Crystal & Symmetry & Functional & Absorption cross section per unit volume of a small sphere in water from 400 to 700 nm [μm²/μm³] & Absorption cross section per unit volume of a small sphere in water from 700 to 1350 nm [μm²/μm³] \\
\hline
Mg$_{12}$Ag$_6$Al & R$\bar{3}$ & r²SCAN & 9.0 & 2.1 \\
Ti$_2$NbN$_3$ & Immm & r²SCAN & 46 & 1.4 \\